Formula; Space group; Functional; Result
Fe4Ge; I4/m; r²SCAN; elastic shear modulus 56 GPa
BaO6RbWY; F-43m; r²SCAN; "elastic shear modulus 83 GPa; E-modulus 209 GPa"
O9Sb2Sr3Zn; P-3m1; r²SCAN; "elastic shear modulus 78.6 GPa; E-modulus 201 GPa; Poisson ratio (ν) 0.28; theoretical density 6.18 g/cc; bulk modulus of elasticity 151 GPa; universal anisotropy index (5G_V/G_R + K_V/K_R − 6) 0.19"
IrMn3; P63/mmc; r²SCAN; elastic shear modulus 56 GPa
ScCrIr4Ga2; P4/mmm; r²SCAN; "elastic shear modulus 97.2 GPa; E-modulus 255 GPa; Poisson ratio (ν) 0.31; theoretical density 14.5 g/cc; bulk modulus of elasticity 228 GPa; universal anisotropy index (5G_V/G_R + K_V/K_R − 6) 0.95"
FePt9Ga2; P4/mmm; r²SCAN; "elastic shear modulus 85.1 GPa; E-modulus 229 GPa; Poisson ratio (ν) 0.34; theoretical density 18.2 g/cc; bulk modulus of elasticity 243 GPa; universal anisotropy index (5G_V/G_R + K_V/K_R − 6) 0.23"
Ba2F2GeS3; Pnma; r²SCAN; "elastic shear modulus 24.3 GPa; E-modulus 61.9 GPa; Poisson ratio (ν) 0.27; theoretical density 4.34 g/cc; bulk modulus of elasticity 44.3 GPa; universal anisotropy index (5G_V/G_R + K_V/K_R − 6) 0.25"
Ag2O10PTi2V; Pna21; r2SCAN+rVV10; "elastic shear modulus 34 GPa; E-modulus 86 GPa"